DFT results

We ran DFT (PBEsol) on K4InBr5 [I4/m, tetragonal] and found that its unit cell volume (20 atoms) is 699.5 Å³.
We ran DFT (r2SCAN) on Sr2FeN2 [P-1, triclinic] and found that its unit-cell volume is 462.5 Å³, its number of formula units Z is 5 and its volume per atom is 18.50 Å³.
When RbPbCl3 [R-3, rhombohedral] is calculated with PET-OMat-S (machine-learned potential), the unit cell volume (hexagonal axes) is 1132 Å³, the number of formula units Z is 6 and the volume per atom is 37.73 Å³.
When YAB (YAl3(BO3)4) [R32] is calculated with DFT (r2SCAN), the conventional cell volume (hexagonal axes) is 538.8 Å³ and the number of formula units Z is 3.
When Hf3Si3As8 [Imm2, orthorhombic] is calculated with PET-MAD-S 1.6 (machine-learned potential), the cell volume is 623.8 Å³ and the number of atoms in the cell is 28.
When Lu3Mg2ZnGa3 [Amm2, orthorhombic] is calculated with DFT (r2SCAN), the volume of the unit cell is 364.0 Å³ and the number of formula units Z is 2.
When Sr2CdO3 [Immm, orthorhombic] is calculated with MACE-MPA-0 (machine-learned potential), the unit cell volume (12 atoms) is 193.2 Å³ and the volume per atom is 16.10 Å³.
When SmOs2 [P63/mmc] is calculated with DFT (r2SCAN), the unit-cell volume is 220.2 Å³ and the number of atoms in the cell is 12.
When tetragonal Nb5Ge3 is calculated with DFT (r2SCAN), the cell volume is 537.6 Å³ and the number of formula units Z is 4.
When Hg4ZnS4Te [Imm2] is calculated with HISS, the unit cell volume is 515.3 Å³ and the number of formula units Z is 2.
When RbGeBr3 [Cc, monoclinic] is calculated with r2SCAN+rVV10, the cell volume V (Z = 4) is 678.2 Å³.
We ran DFT (PBEsol) on TiPdAu2 [Pmmn, orthorhombic] and found that its cell volume is 125.9 Å³, its number of atoms in the cell is 8 and its volume per atom is 15.73 Å³.